Simulation summary

monoclinic TlBSe3 (space group Cc) / r²SCAN+rVV10 / theoretical density 6.25 g cm⁻³ / decomposition energy (negative if stable) -2 meV atom⁻¹ / E_coh per atom 3.64 eV per atom